First-principles data

| Crystal | Symmetry | System | Theory | Remark | Result | experiment |
|---|---|---|---|---|---|---|
| KCu3SSe | P3m1 | - | DFT (PBEsol) | - | wavenumber of the lowest-lying optical phonon at the Brillouin zone centre (negative if imaginary) 64.73 cm^-1; mean electronic dielectric constant ε∞ 6.308; mean long-wavelength refractive index 2.512 | - |
| Ti2NbSiGe5 | No. 5 | - | PET-OMAD-S (machine-learned potential) | - | wavenumber of the lowest-lying optical phonon at the Brillouin zone centre (negative if imaginary) 96.55 cm^-1 | - |
| LiTiTe2 | No. 164 | - | HSE06 hybrid DFT | - | wavenumber of the lowest-lying optical phonon at the Brillouin zone centre (negative if imaginary) 100.1 cm^-1 | - |
| zinc blende CdS | - | -1% isotropic strain within the (110) plane | DFT (PBEsol) | - | wavenumber of the lowest-lying optical phonon at the Brillouin zone centre (negative if imaginary) 237.2 cm^-1; average lattice thermal conductivity at 300 K 14.27 W m⁻¹ K⁻¹; average lattice thermal conductivity of the isotopically pure crystal at 300 K 15.05 W m⁻¹ K⁻¹ | unstrained CdS (P63mc): thermal conductivity = 20 W/(m K) (300 K, approximate) |
| ordered Sc0.25Ga0.25Al0.5N | No. 25 | - | PET-OMat-S (machine-learned potential) | - | wavenumber of the lowest-lying optical phonon at the Brillouin zone centre (negative if imaginary) 151.6 cm^-1 | - |
| Hf2CoCuGe2 | No. 156 | - | DFT (PBEsol) | - | wavenumber of the lowest-lying optical phonon at the Brillouin zone centre (negative if imaginary) 113.8 cm^-1 | - |
| TiTaRuAl | Pmmm | - | PET-MAD-S 1.6 (machine-learned potential) | doubtful: it relaxed to a cell whose proportions differ from the given one's by over 8% | wavenumber of the lowest-lying optical phonon at the Brillouin zone centre (negative if imaginary) 129.9 cm^-1 | - |
| CoTe5 | No. 10 | external pressure of 1 GPa | DFT-LDA | - | wavenumber of the lowest-lying optical phonon at the Brillouin zone centre (negative if imaginary) -59.67 cm^-1 | - |
| Ni3Pb | No. 194 | - | MACE-MPA-0 (machine-learned potential) | - | wavenumber of the lowest-lying optical phonon at the Brillouin zone centre (negative if imaginary) 64.67 cm^-1 | - |
| 1T-VSe2 | No. 164 | under +3% shear between [1-100] and [11-20] | rVV10 | - | wavenumber of the lowest-lying optical phonon at the Brillouin zone centre (negative if imaginary) 133.8 cm^-1 | - |
| Cu2CdGeTe4 | No. 121 | external pressure of 1.5 GPa | r2SCAN meta-GGA | - | wavenumber of the lowest-lying optical phonon at the Brillouin zone centre (negative if imaginary) 41.14 cm^-1 | - |
| ordered Ta5Mo0.5W0.5 | No. 12 | -1.5% isotropic strain within the (001) plane | r2SCAN meta-GGA | - | wavenumber of the lowest-lying optical phonon at the Brillouin zone centre (negative if imaginary) 75.72 cm^-1 | - |
| Sr4Rh4PbSi3 | No. 107 | - | PET-MAD-S 1.6 (machine-learned potential) | doubtful: it relaxed to a cell whose proportions differ from the given one's by over 8% | wavenumber of the lowest-lying optical phonon at the Brillouin zone centre (negative if imaginary) 78.08 cm^-1 | - |
| K4H3F | No. 139 | - | DFT (PBEsol) | - | wavenumber of the lowest-lying optical phonon at the Brillouin zone centre (negative if imaginary) 88.85 cm^-1; mean electronic dielectric constant ε∞ 2.618; mean long-wavelength refractive index 1.618; optical birefringence (extraordinary minus ordinary) -0.003 | - |
| ScSeCl | No. 59 | - | HSE06+D3 | - | wavenumber of the lowest-lying optical phonon at the Brillouin zone centre (negative if imaginary) 83.93 cm^-1 | - |
| Mg2InNbO6 | No. 146 | - | r2SCAN meta-GGA | - | wavenumber of the lowest-lying optical phonon at the Brillouin zone centre (negative if imaginary) 167.8 cm^-1 | - |
| MoPt2 | No. 71 | -0.5% uniaxial deformation along [100] | PET-OMat-S (machine-learned potential) | - | wavenumber of the lowest-lying optical phonon at the Brillouin zone centre (negative if imaginary) 99.42 cm^-1 | - |
| LiZr3 | No. 63 | - | PET-MAD-S 1.6 (machine-learned potential) | - | wavenumber of the lowest-lying optical phonon at the Brillouin zone centre (negative if imaginary) 46.22 cm^-1 | - |
| AgCuO2 | Pmmm | - | PET-OMAD-S (machine-learned potential) | - | wavenumber of the lowest-lying optical phonon at the Brillouin zone centre (negative if imaginary) 98.92 cm^-1 | - |
| InAl2NSb2 | No. 8 | cell parameters taken from InGa2NSb2 | PET-OMat-S (machine-learned potential) | - | wavenumber of the lowest-lying optical phonon at the Brillouin zone centre (negative if imaginary) 60.84 cm^-1 | - |
| Ga6NP5 | Pmm2 | - | GFN1-xTB (tight binding) | - | wavenumber of the lowest-lying optical phonon at the Brillouin zone centre (negative if imaginary) 64.48 cm^-1 | - |
| W2SO5 | No. 99 | - | DFT (PBEsol) | doubtful: it relaxed to a cell whose proportions differ from the given one's by over 8% | wavenumber of the lowest-lying optical phonon at the Brillouin zone centre (negative if imaginary) -60.87 cm^-1 | - |
| VMnIrNi | No. 47 | +2% [100] uniaxial strain, lateral dimensions fixed | DFT (PBEsol) | doubtful | wavenumber of the lowest-lying optical phonon at the Brillouin zone centre (negative if imaginary) 149.4 cm^-1 | - |
| MgBeZnTe3 | P3m1 | - | r2SCAN meta-GGA | - | wavenumber of the lowest-lying optical phonon at the Brillouin zone centre (negative if imaginary) 37.86 cm^-1; average lattice thermal conductivity at 300 K 12.13 W m⁻¹ K⁻¹; lattice thermal conductivity κ⊥ (normal to c) at 300 K 13.37 W m⁻¹ K⁻¹; κL,c(300 K) 9.644 W m⁻¹ K⁻¹; average lattice thermal conductivity of the isotopically pure crystal at 300 K 12.82 W m⁻¹ K⁻¹ | - |
| MnFe2Pt | R-3m | on the lattice of MnFe2Ni | MACE-MPA-0 (machine-learned potential) | - | wavenumber of the lowest-lying optical phonon at the Brillouin zone centre (negative if imaginary) 84.95 cm^-1 | - |
| Co3Si | No. 194 | +2.4% uniaxial deformation along [0001] | DFT-LDA | - | wavenumber of the lowest-lying optical phonon at the Brillouin zone centre (negative if imaginary) 46.62 cm^-1 | - |
| CoAgSn4 | No. 123 | - | DFT (PBEsol) | - | wavenumber of the lowest-lying optical phonon at the Brillouin zone centre (negative if imaginary) 56.26 cm^-1 | - |
| ordered InAl0.5Ga0.5BN3 | No. 1 | external pressure of 3 GPa | DFT (PBEsol) | - | wavenumber of the lowest-lying optical phonon at the Brillouin zone centre (negative if imaginary) 116.5 cm^-1; mean electronic dielectric constant ε∞ 5.902; mean long-wavelength refractive index 2.429 | - |
| YZrCu2In2 | No. 187 | - | r2SCAN meta-GGA | - | wavenumber of the lowest-lying optical phonon at the Brillouin zone centre (negative if imaginary) 94.41 cm^-1 | - |
| ZrTaRu2 | No. 123 | - | r2SCAN meta-GGA | - | wavenumber of the lowest-lying optical phonon at the Brillouin zone centre (negative if imaginary) 102.7 cm^-1 | - |
| Ti3Mo2Pd | No. 123 | - | DFT (PBEsol) | - | wavenumber of the lowest-lying optical phonon at the Brillouin zone centre (negative if imaginary) 69.76 cm^-1; ρph(300 K) in the ab plane 29.44 μΩ cm; ρph(300 K) along c 52.87 μΩ cm; electron-phonon mass enhancement parameter λ 0.723; conduction-electron mean free path at 300 K 2.910 nm | - |
| cubic perovskite BaFeO3 | - | - | rVV10+U | - | wavenumber of the lowest-lying optical phonon at the Brillouin zone centre (negative if imaginary) 146.5 cm^-1 | - |